Crystal	Symmetry	Case	Functional	Remark	Result
In0.125Ga0.875As0.1875Sb0.8125/In0.125Al0.1875Ga0.6875As0.125Sb0.875 on GaSb(001)	-	-	HSE06 + SOC	-	CBM of In0.125Al0.1875Ga0.6875As0.125Sb0.875 relative to In0.125Ga0.875As0.1875Sb0.8125 0.263 eV; VBM of In0.125Ga0.875As0.1875Sb0.8125 relative to In0.125Al0.1875Ga0.6875As0.125Sb0.875 0.0497 eV; theoretical bandgap of In0.125Ga0.875As0.1875Sb0.8125 0.355 eV; theoretical bandgap of In0.125Al0.1875Ga0.6875As0.125Sb0.875 0.667 eV
spinel CdSc2Se4	-	selenium on the cadmium site	HSE	further charges may be stable	transition level ε(2+/0) measured from the VBM 0.17 eV; transition level ε(2+/0) measured down from the CBM 1.19 eV
Ag2BeGeSe4	I-4	-	r²SCAN+rVV10	-	ρ 5.62 g/cc; energy above the convex hull of competing phases 12 meV per atom; cohesion energy 3.53 eV per atom
cubic HfB12(110)/rhombohedral RbNdS2(10-14) Schottky contact	-	-	r²SCAN+rVV10 with HSE06 band edges	this method failed a lab check: a barrier's change between two metals on one substrate; 4f levels left out	Ec − EF at the interface 0.28 eV; EF − Ev at the interface 2.80 eV